formula; space group; case; theory; result
BaEuH2I2; P4mm; -; r2SCAN+rVV10; "energy above the convex hull 29 meV per atom; E_coh 3.41 eV atom⁻¹; ρ 5.76 g/cm3; E_form (SOC) -1.368 eV atom⁻¹"
Mn7SnN2; P4/mmm; -; r2SCAN; "interband contribution to ε2 at 0.5 eV 54; interband contribution to ε2 at 0.75 eV 30; interband contribution to ε2 at 1 eV 22; interband contribution to ε2 at 1.25 eV 19; interband contribution to ε2 at 1.5 eV 18; interband contribution to ε2 at 2 eV 16"
In6MoO12; R-3; neutral point defect V(Mo), Mo-rich growth conditions; r2SCAN; ΔM_tot 0.0 μ_B
Sr2AgAu6Zn; C2/m; -; r2SCAN; "Sr 4d partial density of states at the Fermi level per eV per Sr atom 0.42; Ag 4d partial density of states at the Fermi level per eV per Ag atom 0.060; Au 5d partial density of states at the Fermi level per eV per Au atom 0.070; Zn 3d partial density of states at the Fermi level per eV per Zn atom 0.011"